r2SCAN predicts that Ga2InPd8 [Immm] has an avg. Bader charge (Pd) of -0.27 e, an avg. Bader charge (In) of 0.84 e and an avg. Bader charge (Ga) of 0.66 e.
r2SCAN gives La2MgZn3Ge4 [P-4m2] an avg. Bader charge (La) of 1.50 e, an avg. Bader charge (Mg) of 1.54 e, an avg. Bader charge (Zn) of 0.02 e and an avg. Bader charge (Ge) of -1.15 e.